DFT results

Li₃TaNb₂Co₃Al₃ (P1, triclinic)
functional: DFT (PBEsol)
cell volume (Z = 2): 319.0 Å³

CdAl₂Te₄ (P4/nbm, tetragonal)
functional: DFT (PBEsol)
cell volume: 409.9 Å³
number of formula units Z: 2
volume per atom: 29.28 Å³

Ag2Mn2TiSe6 (P-31m)
functional: DFT (PBEsol)
cell volume: 221.0 Å³
number of atoms in the cell: 11

Li₂TaSbO₆ (C2/m, monoclinic)
functional: DFT (LDA)
cell volume (40 atoms): 458.0 Å³
volume per atom: 11.45 Å³